Computed values

Calculations on VMoRh3 intermetallic in No. 15 with DFT (r2SCAN) yield a cell volume per atom of 14.0 Å³/atom.
Calculations on CaNiIn2 in Cmcm with DFT (r2SCAN) yield a cell volume per atom of 21.3 Å³/atom.